Simulation summary

- HfMn [Fd-3m]: r2SCAN+DMFT at 600 K with a fixed double counting, paramagnetic, with an assumed rate for phonons DMFT resistivity in the paramagnetic state at 600 K 122 uOhm cm